Calculated properties

DFT-r2SCAN run on AlMnSr2O5 (space group #26) finished: volume of the unit cell = 235.4 Å³, number of atoms in the cell = 18
DFT-HSE06 run on Sn2PbCs2Te4 (space group #12) finished: unit cell volume = 734.7 Å³, number of atoms in the cell = 18
DFT-r2SCAN run on Ir3Mg (space group Cmmm) finished: conventional cell volume (Z = 2) = 115.3 Å³
DFT-PBEsol run on Si2CN4 (space group #41) finished: unit cell volume (Z = 4) = 376.1 Å³
DFT-r2SCAN run on TiMn2O6 (space group #31) finished: unit cell volume (Z = 2) = 180.7 Å³, volume per atom = 10.04 Å³
DFT-PBEsol run on NiFeMn2 (space group #123) (remark: doubtful) finished: unit cell volume (Z = 1) = 40.98 Å³
DFT-HSE06 run on CuAgGa2Se4 (space group I-4) finished: cell volume V = 376.9 Å³, number of formula units Z = 2
PBEsol+D3 run on CdMg4S4Se (space group I-4m2) finished: cell volume = 470.2 Å³, number of formula units Z = 2